Compound; Symmetry; Method; Remark; Result
VGe2; P6222; the RPA on formation and cohesion (on r2SCAN's orbitals); -; energy of formation from the elements within the RPA -0.17 eV per atom
hexagonal Mn3Ga; -; the RPA on formation and cohesion (on r2SCAN's orbitals); from α-Mn; energy of formation from the elements within the RPA -0.141 eV per atom
Heusler ScPd2Sn; #225; the RPA on formation and cohesion (on r2SCAN's orbitals); from white Sn; energy of formation from the elements within the RPA -0.95 eV per atom
Mg2InPN4; #31; the RPA on formation and cohesion (on r2SCAN's orbitals); from fcc In; energy of formation from the elements within the RPA -0.79 eV per atom
AlTi4N3; #194; the RPA on formation and cohesion (on r2SCAN's orbitals); from hcp Ti; energy of formation from the elements within the RPA -1.50 eV per atom
CaNiAl2; #63; the RPA on formation and cohesion (on r2SCAN's orbitals); -; "energy of formation from the elements within the RPA -0.45 eV per atom; RPA cohesive energy 3.51 eV per atom"